Computed values

## Ca3NaSbO6 [R-3c], element: Sb
r²SCAN, harmonic results
r2SCAN first phonon gap ω_top/ω_bottom (no gap = 1): 1.06
r2SCAN ZPE: 60.0 meV/atom
phonon entropy at 298 K calculated with r2SCAN: 222 J/(mol K)
mean vibration frequency of antimony atoms with the r²SCAN meta-GGA: 249 cm-1
mean force constant of Sb (r2SCAN): 633 N/m
one-dimensional root-mean-square displacement of antimony at 0 K from r2SCAN: 0.0287 Å

## ordered Sn0.75Si0.25O2 [Immm]
PBEsol results
average high-frequency dielectric constant: 4.364
average linear thermal expansion coefficient at 300 K: 4.660 ppm/°C
mode-averaged Grüneisen parameter at T = 300 K: 1.031
heat capacity at 300 K under constant pressure: 54.21 J/(mol K)
entropy at 298.15 K: 49.11 J/(mol K)
directionally averaged long-wavelength refractive index: 2.089

## CsCl-type PdBe
PBEsol results
average linear thermal expansion coefficient at 300 K: 10.65 ppm/°C
mode-averaged Grüneisen parameter at T = 300 K: 1.906
heat capacity at 300 K under constant pressure: 43.66 J/(mol K)
entropy at 298.15 K: 48.04 J/(mol K)

## Rh3Zr5N [P63/mcm]
a learned potential, quasi-harmonic to first order, at constant pressure, on a structure that the potential relaxed and DFT didn't results
Cp at 300 K (MLIP): 211.5 J/(mol K)